DFT results

Compound, Symmetry, Theory, Remark, Highest zone-center phonon [cm⁻¹]
rhombohedral ZrAlC2, "R-3m, #166", GGA-PBEsol, without LO-TO splitting, 630